Calculated properties

Calculations on Sc2MgAu4Ga (space group R-3m) with r2SCAN yield a B0 of 112 GPa.
Calculations on tungsten thiotetrachloride (WSCl4) (space group P-1, no. 2) with r2SCAN+U+rVV10 yield a computed direct band gap of 2.32 eV, a computed Eg (with SOC) of 2.24 eV and a computed min. direct gap (incl. SOC) of 2.25 eV.
Calculations on In3Al2SbAs4 (space group Cm, no. 8) with PBEsol yield an average volume per atom of 27 Å³ per atom.
Calculations on pyrochlore neodymium zirconate (at 300 K) with r2SCAN yield a lattice thermal conductivity of 1.7 W/mK, a κL (isotopically pure) of 1.8 W/mK, a lattice thermal conductivity κL for 100 nm grains of 1.4 W/mK, a lattice thermal diffusivity of 0.73 mm²/s, a ρc_v of 2.38 MJ/(m³ K) and a heat-capacity-weighted anharmonic phonon linewidth as a percentage of frequency of 7.7. In experiments on Nd2Zr2O7 (Fd-3m), the thermal conductivity is 1.6 W/(m K).
With HSE06, we obtain for InAlAsSb (space group Pmm2) (-3.6% biaxial strain in the (100) plane) a computed Eg (direct) of 0.967 eV.
Calculations on Sr2RhGe (space group R3m, no. 160) with r2SCAN yield a 300 K resistivity of 8-nm-wide square nanowires calculated with the r²SCAN functional of 38.2 μΩ·cm.
With r2SCAN, we obtain for the (100) surface of Co2ZrAl (space group Fm-3m) (ending in ZrAl over 2 Co) a work function φ of 3.5 eV.
With r2SCAN, we obtain for SnV16S24 (space group P-1, no. 2) a total magnetic moment per atom of 0.0 Bohr magnetons per atom.
With HSE06, we obtain for Rb4AuO4 (space group I4/m, no. 87) a computed direct band gap of 1.05 eV.
Calculations on Cu2HgSnTe4 (space group I-42m, no. 121) (-1.5% biaxial strain in the (100) plane) with PET-MAD-S 1.6+D3(BJ) (machine-learned potential) yield an energy relative to the unstrained structure of 1.963 meV atom⁻¹ and an average of the two in-plane principal stresses (tension taken as positive) of -0.724 GPa.
With r2SCAN+rVV10, we obtain for AlSnTaO6 (space group P312, no. 149) a formation energy per atom of -2.7 eV/atom.
Calculations on Y2AuIn3 (space group Pmm2) with r2SCAN yield a DOS at the Fermi level (SOC included) of 0.51 per eV per atom.
Calculations on interstitial F in Ca5(BO3)3F (space group Cm) (in the growth that favours it most) with r2SCAN with HSE06 band edges (remark: further charges may be stable) yield an E_form at the VBM (q = 0) of 1.99 eV and an E_form at the VBM (q = -1) of 3.59 eV.
Calculations on Sn2As2Se5 (space group P-3m1, no. 164) with r2SCAN+rVV10 yield an E_above_hull of 101 meV atom⁻¹, a cohesive energy of the solid of 3.17 eV/atom, a ρ of 5.88 g/cm^3 and a ΔEf with SOC of -0.215 eV/atom.
Calculations on a (11-20)-oriented surface of SrZn3 (space group R-3m, no. 166) (6.5 Å film) with PBEsol yield a density of states N(E) averaged over approximately EF ± 0.2 eV of 0.642 states/eV per atom.
With HSE06+D3, we obtain for C6H14N4O6 (space group P2_1/c, no. 14) (+4.5% biaxial strain in the (100) plane) a computed energy gap of 4.7 eV.